Computed values

At the r2SCANh level, half-Heusler yttrium platinum antimonide shows a unit cell volume (12 atoms) of 283.4 Å³ and a volume per atom of 23.62 Å³.
According to PET-OMAD-S (machine-learned potential), monoclinic Mg$_{2}$CdZnSe$_{2}$S$_{2}$ (C2) has a unit cell volume of 381.0 Å³ and a number of atoms in the cell of 16.